{"formula": "PdRhScSb", "sg": "F4̄3m", "xc": "r2SCAN", "number of 5s electrons per antimony atom in filled states": 1.5, "occupied Sb 5s band center relative to the Fermi level [eV]": -10.75, "number of 5p electrons per antimony atom in filled states": 3.5, "occupied Sb 5p band center relative to the Fermi level [eV]": -4.43}
{"formula": "CuNi₂Sr", "sg": "R3̄m", "xc": "r2SCAN", "number of 3d electrons per nickel atom in filled states": 9.0, "occupied Ni 3d band center relative to the Fermi level [eV]": -1.57, "number of 3d electrons per copper atom in filled states": 9.8, "occupied Cu 3d band center relative to the Fermi level [eV]": -3.02}
{"formula": "LaScTaIr2", "sg": "I-4m2", "xc": "r2SCAN", "number of 5d electrons per tantalum atom in filled states": 3.9, "occupied Ta 5d band center relative to the Fermi level [eV]": -2.42, "number of 5d electrons per iridium atom in filled states": 8.0, "occupied Ir 5d band center relative to the Fermi level [eV]": -3.12}
{"formula": "C₁₃H₁₁AgClN₃", "sg": "P1̄", "xc": "r2SCAN+rVV10", "number of 1s electrons per hydrogen atom in filled states": 0.7, "hydrogen 1s band centre (filled states only, valence band top at zero) [eV]": -6.32, "number of 3p electrons per chlorine atom in filled states": 5.7, "chlorine 3p band centre (filled states only, valence band top at zero) [eV]": -2.12}
{"formula": "ZnRuCa₄", "sg": "C2/c", "xc": "r2SCAN", "number of 4d electrons per ruthenium atom in filled states": 8.3, "occupied Ru 4d band center relative to the Fermi level [eV]": -1.12, "number of 3d electrons per zinc atom in filled states": 10, "occupied Zn 3d band center relative to the Fermi level [eV]": -7.33}
{"formula": "GaAu₂Ba₂", "sg": "C2/m", "xc": "r2SCAN", "number of 5p electrons per barium atom in filled states": 6.0, "occupied Ba 5p band center relative to the Fermi level [eV]": -14.03, "number of 5d electrons per gold atom in filled states": 9.8, "occupied Au 5d band center relative to the Fermi level [eV]": -4.56, "number of 4s electrons per gallium atom in filled states": 1.6, "occupied Ga 4s band center relative to the Fermi level [eV]": -6.00}
{"formula": "C₂H₃N", "sg": "P2₁/c", "xc": "r2SCAN+rVV10", "number of 2p electrons per carbon atom in filled states": 2.9, "carbon 2p band centre (filled states only, valence band top at zero) [eV]": -3.05, "number of 1s electrons per hydrogen atom in filled states": 0.7, "hydrogen 1s band centre (filled states only, valence band top at zero) [eV]": -3.93, "number of 2p electrons per nitrogen atom in filled states": 3.6, "nitrogen 2p band centre (filled states only, valence band top at zero) [eV]": -0.87}
{"formula": "Sn₆NiY₂", "sg": "Cmmm", "xc": "r2SCAN", "number of 5p electrons per tin atom in filled states": 2.7, "occupied Sn 5p band center relative to the Fermi level [eV]": -3.03}
{"formula": "Cs₃PuO₄(OH)₂·3H₂O", "sg": "C2/c", "xc": "r2SCAN+U", "number of 2p electrons per oxygen atom in filled states": 4.8, "oxygen 2p band centre (filled states only, valence band top at zero) [eV]": -2.50, "number of 1s electrons per hydrogen atom in filled states": 0.4, "hydrogen 1s band centre (filled states only, valence band top at zero) [eV]": -6.58}
{"formula": "Zr5Ga2Se2", "sg": "Cmce", "xc": "r2SCAN", "number of 4p electrons per selenium atom in filled states": 4.4, "occupied Se 4p band center relative to the Fermi level [eV]": -5.34}
{"formula": "Np₂RbCs₃Te₆", "sg": "C2/m", "xc": "r2SCAN+rVV10", "number of 5p electrons per cesium atom in filled states": 6.0, "cesium 5p band centre (filled states only, valence band top at zero) [eV]": -8.64, "number of 4p electrons per rubidium atom in filled states": 6.0, "rubidium 4p band centre (filled states only, valence band top at zero) [eV]": -10.55, "number of 6d electrons per neptunium atom in filled states": 2.3, "number of 5f electrons per neptunium atom in filled states": 4.0}
{"formula": "Zn₄Pd₂Ca", "sg": "P4₂/mnm", "xc": "r2SCAN", "number of 4d electrons per palladium atom in filled states": 9.6, "occupied Pd 4d band center relative to the Fermi level [eV]": -3.22, "number of 3d electrons per zinc atom in filled states": 10, "occupied Zn 3d band center relative to the Fermi level [eV]": -7.43}